First-principles data

Ta2ZrC3 [P4/nmm]; r2SCAN+SOC; conventional cell volume 140.3 Å³; number of atoms in the cell 12
AgPt2SbO4 [Immm]; GGA-PBE; conventional cell volume (Z = 2) 223.8 Å³
CaGe2 [I4/mmm]; revTPSS; conventional cell volume (6 atoms) 129.3 Å³
LiSrBi2I [P4/nmm]; rev-vdW-DF2; conventional cell volume (Z = 2) 307.7 Å³; volume per atom 30.77 Å³
Ge6SiC [P3m1]; GGA-PBEsol; conventional cell volume 157.2 Å³; number of formula units Z 1
ZnNiCo4S8 [F-43m]; PET-OMat-S (machine-learned potential); conventional cell volume 854.4 Å³; number of atoms in the cell 56; volume per atom 15.26 Å³
LiZn6RuMo16O56 [P1]; r²SCAN; conventional cell volume (Z = 1) 1443 Å³
Zn2Be3Si5N10 [I-4]; r²SCAN; conventional cell volume 727.2 Å³; number of formula units Z 4
PbSnSSe [R3m]; GGA-PBEsol; conventional cell volume (hexagonal axes, Z = 6) 623.6 Å³
(NO2)(PO3) [P63/m]; r2SCAN+rVV10; conventional cell volume (Z = 2) 186.6 Å³; volume per atom 13.33 Å³
BaNi2Cl6 [P21/m]; r2SCAN+U; conventional cell volume 436.7 Å³; number of formula units Z 2; volume per atom 24.26 Å³
Si3GeGa2 [F222]; r²SCAN; conventional cell volume 404.4 Å³; number of atoms in the cell 24; volume per atom 16.85 Å³
Co2Cu [Immm]; r²SCAN; conventional cell volume 65.82 Å³; number of atoms in the cell 6
RbSnVBr6 [P312]; r2SCAN+U+rVV10; conventional cell volume (9 atoms) 316.0 Å³; volume per atom 35.11 Å³
cubic GeS [Fm-3m]; r²SCAN; conventional cell volume (8 atoms) 156.5 Å³; volume per atom 19.56 Å³
MgHf2N2 [P-3m1]; r²SCAN; conventional cell volume 138.6 Å³; number of atoms in the cell 10
Ag2MgSnS4 [I-4]; r²SCAN; conventional cell volume 382.4 Å³; number of formula units Z 2
W3Mo5 [P4mm]; EAM (force field); conventional cell volume 126.3 Å³; number of formula units Z 1; volume per atom 15.79 Å³
B1 CrC; optB88-vdW; conventional cell volume (8 atoms) 69.57 Å³; volume per atom 8.697 Å³
LaAlGe [P-6m2]; GGA-PBEsol; conventional cell volume 68.54 Å³; number of formula units Z 1; volume per atom 22.85 Å³
Sr2OTe [P4/nmm]; optB88-vdW; conventional cell volume 219.1 Å³; number of formula units Z 2
YRh4Ge6 [I-42m]; r²SCAN; conventional cell volume (Z = 2) 384.1 Å³
WMo4C3 [I4/mcm]; r²SCAN; conventional cell volume 373.1 Å³; number of formula units Z 4
BaGd2S3 [C2/m]; PET-OMat-S (machine-learned potential); conventional cell volume 301.3 Å³; number of formula units Z 2
4H-GeC [P63mc]; r²SCAN; conventional cell volume (8 atoms) 95.47 Å³
Al2TeS4 [I4/m]; HSE06+D3; conventional cell volume 301.7 Å³; number of formula units Z 2
LaBS3 [P21/m]; r²SCAN; conventional cell volume 219.9 Å³; number of atoms in the cell 10; volume per atom 21.99 Å³
NiZrSe2 [P3m1]; r2SCAN+rVV10; conventional cell volume 77.20 Å³; number of atoms in the cell 4
Si5Ge3 [P-43m]; PET-OMAD-S (machine-learned potential); conventional cell volume 167.1 Å³; number of formula units Z 1; volume per atom 20.89 Å³
HfCd3 [I4/mmm]; MACE-MPA-0 (machine-learned potential); conventional cell volume 339.5 Å³; number of atoms in the cell 16; volume per atom 21.22 Å³
hexagonal Ga2S3; r²SCAN; conventional cell volume 659.2 Å³; number of formula units Z 6
PbCuF6 [P-1]; r²SCAN; conventional cell volume (8 atoms) 110.2 Å³